First-principles data

[r²SCAN+U] Cr3B7O13Cl [F-43c]: average net Bader charge per Cr atom = 1.52 e, average net Bader charge per B atom = 2.43 e, average net Bader charge per O atom = -1.60 e, average net Bader charge per Cl atom = -0.83 e
[HSE06 hybrid DFT] double perovskite Ba2YSbO6: computed min. direct gap = 5.73 eV, computed energy gap including spin-orbit interaction = 5.72 eV
[HSE06 with spin–orbit coupling] copper magnesium tin selenide [P-42m]: conduction-band effective mass along the lightest axis = 0.20 m0, largest principal electron effective mass = 0.22 m0, electron density-of-states effective mass = 0.20 m0, effective DOS Nc (T = 300 K) = 2.3e+18 per cm³, hole effective mass mp* = 0.78 m0, effective hole mass for density of states calculations = 0.99 m0
[r2SCAN meta-GGA] Cu2InGaS4 [I-4]: magnitude of CQ(Ga) = 1.45 MHz, highest NQR transition frequency for Ga = 0.723 MHz, principal EFG component Vzz at the S site = -6.85 ×10²¹ V/m², EFG asymmetry (S) = 0.77, magnitude of CQ(S) = 11.5 MHz, highest NQR transition frequency for S = 6.29 MHz